First-principles data

| crystal | space group | method | remark | result |
|---|---|---|---|---|
| rhombohedral Sb2Se3 | R-3m | r²SCAN+D4 | - | net moment 0.00 μB/formula unit |
| Li2ZnBr4 | Pmn21 | r²SCAN+rVV10 | - | total magnetic moment per formula unit 0.00 μB |
| Co₂Gd₂I | P6̄m2, No. 187 | r²SCAN | the magnetic order is undecided | magnetic moment 0.00 μB/formula unit |
| MnFe2Co | P-6m2 | GGA-PBE | doubtful; another spin order may be lower | total magnetic moment 2.42 μB/formula unit |
| CrP₄ (chromium tetraphosphide) | C2/c, No. 15 | GGA-PBE | - | magnetic moment 0.00 μB/formula unit |
| KO₉TaW₂ | C2, No. 5 | r²SCAN | - | total spin moment 0.00 μB per formula unit |
| Ag₃VO₄ (silver orthovanadate) | C2, No. 5 | r²SCAN | - | net magnetic moment per formula unit 0.00 μB |
| Al₂BeS₄ | I4̄, No. 82 | r²SCAN | - | net magnetic moment 0.00 μB per formula unit |
| ScSn2 | I41/amd | r²SCAN | - | net moment 0.00 μB per formula unit |
| InNb₃Ti₄ | P4/mmm, No. 123 | r²SCAN | - | magnetic moment 0.00 μB per formula unit |
| Bi2SbTe2 | C2/m | r²SCAN+D4 | - | magnetic moment 0.00 μB/formula unit |
| AlMnSi | P4₂/mmc, No. 131 | HSE | another spin order may be lower | total magnetic moment 3.10 μB/formula unit |